Computed values

Cd3BeSe4 (P-43m), at 300 K / r2SCAN+rVV10 / cutoff frequency for 50% of the phonon heat transport in 100 nm grains: 45 cm-1 / cutoff frequency for 90% of the phonon heat transport in 100 nm grains: 88 cm-1
Mn<sub>2</sub>ZrGe<sub>4</sub>O<sub>12</sub> (P4/nbm), 300 K / r2SCAN+U / cutoff frequency for 50% of the phonon heat transport in 100 nm grains: 75 cm-1 / cutoff frequency for 90% of the phonon heat transport in 100 nm grains: 286 cm-1
InGeF<sub>7</sub> (P2<sub>1</sub>), 600 K / r2SCAN / cutoff frequency for 50% of the phonon heat transport in 100 nm grains: 66 cm-1 / cutoff frequency for 90% of the phonon heat transport in 100 nm grains: 528 cm-1
calcium phosphide (Ia-3), 600 K / r2SCAN+rVV10 / cutoff frequency for 50% of the phonon heat transport in 100 nm grains: 57 cm-1 / cutoff frequency for 90% of the phonon heat transport in 100 nm grains: 170 cm-1
BaPdRhO6 (P312), at 300 K / r2SCAN / cutoff frequency for 50% of the phonon heat transport in 100 nm grains: 86 cm-1 / cutoff frequency for 90% of the phonon heat transport in 100 nm grains: 272 cm-1
RbMnSb (P4/nmm), 300 K / r2SCAN+rVV10 / cutoff frequency for 50% of the phonon heat transport in 100 nm grains: 50 cm-1 / cutoff frequency for 90% of the phonon heat transport in 100 nm grains: 91 cm-1
ordered Ga<sub>0.75</sub>Al<sub>0.25</sub>Se (P6<sub>3</sub>mc), 300 K / r2SCAN+rVV10 / cutoff frequency for 50% of the phonon heat transport in 100 nm grains: 70 cm-1 / cutoff frequency for 90% of the phonon heat transport in 100 nm grains: 113 cm-1
Bi2CuIrO8 (Cmmm), at 600 K / r2SCAN / cutoff frequency for 50% of the phonon heat transport in 100 nm grains: 67 cm-1 / cutoff frequency for 90% of the phonon heat transport in 100 nm grains: 185 cm-1
ordered PtSe<sub>0.25</sub>S<sub>0.75</sub> (P-4m2), 300 K / r2SCAN / cutoff frequency for 50% of the phonon heat transport in 100 nm grains: 80 cm-1 / cutoff frequency for 90% of the phonon heat transport in 100 nm grains: 141 cm-1
SrTaAsO<sub>6</sub> (P312), 300 K / r2SCAN / cutoff frequency for 50% of the phonon heat transport in 100 nm grains: 70 cm-1 / cutoff frequency for 90% of the phonon heat transport in 100 nm grains: 173 cm-1
Pr2O2(CN2) (P-3m1), at 300 K / r2SCAN / cutoff frequency for 50% of the phonon heat transport in 100 nm grains: 91 cm-1 / cutoff frequency for 90% of the phonon heat transport in 100 nm grains: 174 cm-1
cadmium hexacyanoruthenate(II) (P-31m), 300 K / r2SCAN / cutoff frequency for 50% of the phonon heat transport in 100 nm grains: 48 cm-1 / cutoff frequency for 90% of the phonon heat transport in 100 nm grains: 152 cm-1
In<sub>3</sub>AsS<sub>3</sub> (Cm), 300 K / r2SCAN+rVV10 / cutoff frequency for 50% of the phonon heat transport in 100 nm grains: 42 cm-1 / cutoff frequency for 90% of the phonon heat transport in 100 nm grains: 93 cm-1
ScP<sub>2</sub>S<sub>6</sub> (R3), 300 K / r2SCAN+rVV10 / cutoff frequency for 50% of the phonon heat transport in 100 nm grains: 50 cm-1 / cutoff frequency for 90% of the phonon heat transport in 100 nm grains: 108 cm-1
MnSbSe<sub>4</sub> (P2/m), 600 K / r2SCAN+rVV10 / cutoff frequency for 50% of the phonon heat transport in 100 nm grains: 60 cm-1 / cutoff frequency for 90% of the phonon heat transport in 100 nm grains: 104 cm-1
DyZnPO (R-3m), at 600 K / r2SCAN / cutoff frequency for 50% of the phonon heat transport in 100 nm grains: 72 cm-1 / cutoff frequency for 90% of the phonon heat transport in 100 nm grains: 140 cm-1